crystal  symmetry  functional  remark  result
GeSi2  P-3m1  GFN1-xTB (tight binding)  -  cell volume (12 atoms) 272.4 Å³
MnCo2Pt5Ni2  P2/m  SevenNet-0 (machine-learned potential)  -  cell volume (10 atoms) 135.9 Å³; volume per atom 13.59 Å³
tetragonal Cu₂GeSe₄Zn  I4̄, #82  rev-vdW-DF2  -  cell volume (16 atoms) 355.2 Å³; volume per atom 22.20 Å³
ThZrO4  P-4m2  r²SCAN  -  cell volume (Z = 1) 77.04 Å³
rhombohedral MnNb₂Ti₃  R3̄m, #166  r²SCAN+rVV10  -  cell volume (hexagonal axes) 288.7 Å³; number of formula units Z 3
tetragonal FeNiSe₂  P4̄m2, #115  rev-vdW-DF2  not the ground state  cell volume 71.78 Å³; number of atoms in the cell 4
SrCu6Zn6  Immm  r²SCAN  -  cell volume 376.7 Å³; number of formula units Z 2
orthorhombic Al₆CoNiRu  Imm2, #44  r²SCAN  -  cell volume (Z = 2) 278.1 Å³
Pt2SeS2Te  P1  r²SCAN+D3(BJ)  -  cell volume (6 atoms) 121.2 Å³; volume per atom 20.20 Å³
tetragonal Ga₂OSc₄  I4/mmm, #139  r²SCAN  -  cell volume 258.6 Å³; number of atoms in the cell 14
tetragonal PbSe₂  P4₂/mnm, #136  HSE  -  cell volume (Z = 2) 184.0 Å³
monoclinic ClRhTe  C2/m, #12  r²SCAN+rVV10  -  cell volume 279.2 Å³; number of formula units Z 4